* MgZnSe<sub>2</sub> (magnesium zinc selenide) in Pmn2<sub>1</sub>, aluminum-for-magnesium substitution, under the most favorable growth conditions for the defect: r2SCAN+rVV10 with HSE06 band edges formation energy at the VBM for charge state +1 -1.84 eV, formation energy at the VBM for charge state 0 1.10 eV, formation energy at the VBM for charge state -1 4.64 eV
* Bi4Te3S3 in R3m, S vacancy, site 3a at 0 0 0.69, in the growth that favours it most: r2SCAN+rVV10 with HSE06 band edges (remark: further charges may be stable) formation energy at the VBM for charge state +2 -0.28 eV, formation energy at the VBM for charge state 0 1.11 eV
* stannite Cu<sub>2</sub>ZnSiS<sub>4</sub> in I-42m, nitrogen-for-sulfur substitution, under the most favorable growth conditions for the defect: r2SCAN with HSE06 band edges formation energy at the VBM for charge state 0 2.27 eV, formation energy at the VBM for charge state -1 3.18 eV
* Ba1 O8 Pd1 S2 in C2/m, missing palladium atom, under the most favorable growth conditions for the defect: r2SCAN with HSE06 band edges (remark: further charges may be stable) formation energy at the VBM for charge state -1 2.97 eV, formation energy at the VBM for charge state -2 5.67 eV
* wurtzite-stannite Cu<sub>2</sub>HgGeS<sub>4</sub>, copper-on-mercury antisite defect, under the most favorable growth conditions for the defect: r2SCAN with HSE06 band edges formation energy at the VBM for charge state 0 0.86 eV, formation energy at the VBM for charge state -1 0.92 eV
* 4H-SiC in P6<sub>3</sub>mc, aluminum-for-carbon substitution, 2b site (1/3, 2/3, 0.44), under the growth conditions most favorable for the defect: r2SCAN with HSE06 band edges formation energy at the VBM for charge state +3 4.62 eV, formation energy at the VBM for charge state +2 5.08 eV, formation energy at the VBM for charge state +1 5.83 eV
* La<sub>4</sub>Al<sub>2</sub>O<sub>9</sub> (lanthanum aluminum oxide) in P2<sub>1</sub>/c, aluminum-on-lanthanum antisite defect, 4e (0.47, 0.58, 0.19), under optimal growth conditions for forming this defect: r2SCAN with HSE06 band edges (remark: further charges may be stable) formation energy at the VBM for charge state 0 3.06 eV, formation energy at the VBM for charge state -1 8.42 eV, formation energy at the VBM for charge state -2 13.97 eV
* sulvanite-type Cu<sub>3</sub>VTe<sub>4</sub> in P-43m, vanadium-on-copper antisite defect, under the most favorable growth conditions for the defect: r2SCAN+rVV10 with HSE06 band edges formation energy at the VBM for charge state +2 1.26 eV, formation energy at the VBM for charge state +1 0.94 eV, formation energy at the VBM for charge state 0 1.37 eV, formation energy at the VBM for charge state -1 2.17 eV, formation energy at the VBM for charge state -2 3.22 eV
* HfSnS<sub>3</sub> (hafnium tin sulfide) in Pnma, antimony-for-tin substitution, under the most favorable growth conditions for the defect: r2SCAN+rVV10 with HSE06 band edges (remark: further charges may be stable) formation energy at the VBM for charge state +1 -0.67 eV, formation energy at the VBM for charge state -1 2.45 eV
* chalcopyrite ZnSiAs<sub>2</sub>, carbon-for-arsenic substitution, under the most favorable growth conditions for the defect: r2SCAN with HSE06 band edges formation energy at the VBM for charge state 0 2.46 eV, formation energy at the VBM for charge state -1 2.49 eV
* Ba3 O18 P4 V2 in P-1, potassium-for-barium substitution, 2i site, fractional coordinates 0.42, 0.79, 0.41, in equilibrium with the competing phases the host would decompose into: r2SCAN with HSE06 band edges (remark: further charges may be stable) formation energy at the VBM for charge state 0 1.43 eV, formation energy at the VBM for charge state -1 2.61 eV
* In<sub>2</sub>SnO<sub>5</sub> (indium tin oxide) in Cmcm, aluminum-for-tin substitution, under the most favorable growth conditions for the defect: r2SCAN with HSE06 band edges (remark: further charges may be stable) formation energy at the VBM for charge state 0 1.98 eV, formation energy at the VBM for charge state -1 3.40 eV
* alpha-V2O5 in Pmmn, N on O's site, site 4e at 0.25 0.57 1.0, in the growth that favours it most: r2SCAN+rVV10 with HSE06 band edges formation energy at the VBM for charge state +3 -1.60 eV, formation energy at the VBM for charge state +2 0.15 eV
* inverse spinel Mg2SnO4 in Imma, O vacancy, site 8h at 0 0.02 0.24, in the growth that favours it most: r2SCAN with HSE06 band edges (remark: further charges may be stable) formation energy at the VBM for charge state +2 -3.01 eV, formation energy at the VBM for charge state +1 -0.56 eV, formation energy at the VBM for charge state 0 2.26 eV
* HgZn<sub>3</sub>Se<sub>4</sub> (mercury zinc selenide) in Pmn2<sub>1</sub>, mercury-on-zinc antisite defect, Wyckoff site 4b, x = 0.25, y = 0.34, z = 0.49, growth conditions minimizing the defect formation energy: r2SCAN+rVV10 with HSE06 band edges formation energy at the VBM for charge state 0 0.16 eV
* As1 Cu1 Ga2 S2 in I-4m2, cobalt-for-copper substitution, under the most favorable growth conditions for the defect: r2SCAN with HSE06 band edges (remark: further charges may be stable) formation energy at the VBM for charge state +1 -0.68 eV, formation energy at the VBM for charge state 0 0.17 eV